Calculated properties

| Compound | Symmetry | Method | Result |
|---|---|---|---|
| W$_6$PtAg | Pm$\bar{3}$ | optB88-vdW | cell volume V (8 atoms) 128.0 Å³ |
| Co$_3$RuB$_5$ | Cmcm | r²SCAN | volume of the conventional unit cell 285.8 Å³; number of atoms in the cell 36 |
| NbMoSe$_4$ | P$\bar{6}$m2 | GFN1-xTB (tight binding) | unit cell volume (6 atoms) 112.7 Å³ |
| Ta$_2$ReAu$_2$ | I4/mmm | vdW-DF-cx | volume of the unit cell (Z = 2) 165.5 Å³ |
| Mg3ZnO4 | C2/m | HSE | unit cell volume 354.6 Å³; number of formula units Z 4 |
| ordered In$_{0.5}$Ga$_{0.5}$N | Pmc2$_1$ | GFN1-xTB (tight binding) | unit cell volume (8 atoms) 119.0 Å³ |
| Y$_3$SiS$_2$ | Immm | r²SCAN | volume of the conventional unit cell (12 atoms) 271.3 Å³; volume per atom 22.61 Å³ |
| TiTaS$_4$ | P2/m | r2SCAN+rVV10 | cell volume V 116.3 Å³; number of formula units Z 1 |